DFT results

crystal; symmetry; theory; result
AlCo2Zn; P4/mmm; r2SCAN + SOC; Co orbital magnetic moment (spin quantization axis along [110]) 0.048 μ_B
Pt6RhV; P4/mmm; r2SCAN + SOC; "V orbital moment for magnetization along the c axis 0.054 μ_B; m_orb(V) for M ∥ a 0.080 μ_B"
AlCCr3; Pm-3m; r2SCAN + SOC; m_orb(Cr) for M ∥ a -0.004 μ_B
Co2Ni8Pd; C2/m; r2SCAN + SOC; Co orbital magnetic moment (spin quantization axis along [304]) 0.079 μ_B
Co3SnZr2; P6_3/mmc; r2SCAN + SOC; "Co orbital moment for magnetization along the c axis 0.071 μ_B; m_orb(Co) for M ∥ a 0.084 μ_B"
AgCo2Ti3; P4/mmm; r2SCAN + SOC; "Co orbital moment for magnetization along the c axis 0.038 μ_B; Ag orbital moment for magnetization along the c axis 0.002 μ_B; m_orb(Co) for M ∥ a 0.037 μ_B"
SrAg2InF8; P-1; r2SCAN + SOC; "orbital moment of Ag with magnetisation in the [0.07 1 0.99] direction 0.019 μ_B; orbital moment of Ag with magnetisation in the [−0.45 1 −0.52] direction 0.102 μ_B"